Calculated properties

DFT-HSE06 predicts that tetragonal GaAl<sub>2</sub>As<sub>3</sub> [I-4m2, No. 119] has a computed band gap of 2.10 eV.